compound & symmetry & functional & calculated least direct gap with spin-orbit coupling [eV] \\
\hline
HgAl₂Te₄ & I4̄ & r2SCAN+rVV10 & 1.31 \\